Simulation summary

formula, symmetry, functional, remark, result
orthorhombic As2Sc3Se, "Immm, no. 71", r2SCAN, -, unit cell volume (12 atoms) 245.5 Å³; volume per atom 20.46 Å³
monoclinic Cu4SSeSn2Te4, "Cm, no. 8", PET-OMAD-S (machine-learned potential), -, cell volume (24 atoms) 616.7 Å³; volume per atom 25.70 Å³
cubic Li3S4Sb, "I-43m, no. 217", AM05, -, unit cell volume 317.4 Å³; number of formula units Z 2; volume per atom 19.83 Å³
cubic Sn3PbTe4 (tin lead telluride), "Pm-3m, no. 221", PBE, -, unit cell volume 268.1 Å³; number of formula units Z 1
orthorhombic As2SeTeTi2, "Imm2, no. 44", PBEsol, doubtful: it relaxed to a cell whose proportions differ from the given one's by over 8%, unit cell volume 222.0 Å³; number of formula units Z 2
HfS2, Pca21, r2SCAN, -, volume of the unit cell (Z = 4) 235.6 Å³; volume per atom 19.63 Å³
tetragonal Ta3Si (tantalum silicide), "I-4, no. 82", r2SCAN+SOC, -, volume of the unit cell (Z = 8) 537.5 Å³
Na2SnCl4, Cmmm, PET-OMat-S (machine-learned potential), -, unit cell volume 395.7 Å³; number of formula units Z 2
La4CoIn, F-43m, r2SCAN+rVV10, -, unit-cell volume (96 atoms) 2753 Å³
tetragonal intermetallic RhCu2In, "I-4m2, no. 119", SCAN, -, conventional cell volume 112.2 Å³; number of atoms in the cell 8; volume per atom 14.02 Å³
lithium niobate-type FeO3Ti, -, r2SCAN, -, unit-cell volume (hexagonal axes) 309.0 Å³; number of formula units Z 6
L12 LuAl3, Pm-3m, r2SCAN, -, unit cell volume (Z = 1) 72.65 Å³
monoclinic Al4InPSb4, "Cm, no. 8", PBEsol+D3(BJ), -, unit cell volume 553.0 Å³; number of formula units Z 2
LiAlSiI3Br5, P213, r2SCAN, -, unit cell volume (Z = 4) 1640 Å³
Rh2CoGa, Fm-3m, r2SCAN, -, unit-cell volume 209.6 Å³; number of formula units Z 4
monoclinic Ge3Ni2SiY4, "Cm, no. 8", PBEsol, -, unit cell volume 380.1 Å³; number of atoms in the cell 20